r2SCAN run on FeRh7Be4Al4 in P-43m, No. 215 finished: heat of formation = -0.80 eV per atom
r2SCAN run on Zr4Pd3Pt in Pm, No. 6 finished: elastic tensor component C11 = 202 GPa, elastic tensor component C12 = 152 GPa, elastic tensor component C13 = 141 GPa, elastic tensor component C22 = 214 GPa, elastic tensor component C23 = 121 GPa, elastic tensor component C33 = 161 GPa
r²SCAN + spin-orbit coupling run on LiMnAs in P4/nmm, No. 129 finished: MAE density = 0.54 MJ/m³, MAE = 0.18 meV per magnetic atom
HSE06 run on hexagonal K2GeF6(10-10) in P63mc, No. 186, top layer a half-occupied layer of K, then F, from the bulk band edges finished: surface ionization potential (IP) = 9.19 eV
HSE06 run on CrWN2 in Cm, -0.75% biaxial strain in the (001) plane finished: magnetic moment = 0.00 μB/atom
HSE06 + spin-orbit coupling run on CsCl-type TlI in Pm-3m, electrons finished: largest ratio of power factor to scattering time at 300 K = 2.1 ×10¹⁰ W/(m K² s), largest ratio of power factor to scattering time at 600 K = 5.7 ×10¹⁰ W/(m K² s), largest ratio of power factor to scattering time at 900 K = 10 ×10¹⁰ W/(m K² s)
r²SCAN+rVV10 run on HfTiS4 in C2/m, sheet, 2 layers finished: cleavage energy Ecl = 0.33 J/m2
r2SCAN run on Ag3RuO4 in P4122, No. 91 finished: avg. spin mag. moment per Ru (own + induced) = 2.89 Bohr magnetons
r2SCAN run on MgZn2TeO6 in C2/c, No. 15, at T = 300 K finished: cubic anharmonic force as a percentage of the harmonic force at classical thermal displacements = 15, 4ph percentage of the scattering rate of heat-carrying modes = 4, Wigner coherence term as a percentage of total κL = 3
r²SCAN with HSE06 band edges run on Tb3CuSiSe7 in P63, No. 173, Cu vacancy (VCu), in the growth environment that most promotes this defect (remark: further charges may be stable) finished: E_f(q = +1, EF = E_VBM) = 1.07 eV, E_f(q = 0, EF = E_VBM) = 0.92 eV, E_f(q = -1, EF = E_VBM) = 1.17 eV
r²SCAN+rVV10 with HSE06 band edges run on ordered CdTe0.5Se0.5 in I-42d, No. 122, Cd vacancy (VCd), in the growth environment that most promotes this defect finished: E_f(q = +3, EF = E_VBM) = 1.79 eV, E_f(q = +2, EF = E_VBM) = 1.51 eV, E_f(q = +1, EF = E_VBM) = 2.41 eV, E_f(q = 0, EF = E_VBM) = 1.87 eV, E_f(q = -1, EF = E_VBM) = 2.49 eV, E_f(q = -2, EF = E_VBM) = 3.14 eV
PET-OMat-S+D3(BJ) (machine-learned potential) run on SbNTe in P21/c, +3% biaxial strain in the (001) plane (remark: doubtful: it relaxed to a cell whose proportions differ from the given one's by over 8%; without LO-TO splitting) finished: highest optical phonon frequency at Γ = 2411 1/cm
r²SCAN+rVV10 run on NaCaHoBr6 in P-31c, No. 163 finished: hole eff. mass (ab plane) = 6.5 m_0, hole effective mass along the c axis = 0.75 m_0
r²SCAN+rVV10 run on BaLa5Te6 in C2/m finished: cell volume per atom = 34.9 Å³ per atom
r2SCAN run on TiFeGe2 in P4/nmm, No. 129 finished: zz component of the Ti electric-field-gradient tensor in its principal axis system = -1.24 ×10²¹ V/m², asymmetry parameter of the electric field gradient at Ti = 0.00, magnitude of CQ(Ti) = 7.43 MHz, highest pure quadrupole resonance frequency of titanium = 1.59 MHz, zz component of the Fe electric-field-gradient tensor in its principal axis system = 3.60 ×10²¹ V/m², asymmetry parameter of the electric field gradient at Fe = 0.00
r2SCAN run on Nb3PdC in Cmcm finished: unscreened free-carrier plasma energy ħω_p = 3.27 eV, lowest principal unscreened plasma frequency = 2.85 eV, lowest plasmon excitation energy = 16.34 eV, solar absorptance of an opaque sample = 40 %, luminous transmittance T_lum for a 10 nm thin film = 18 %, width of the hyperbolic region = 0.00 eV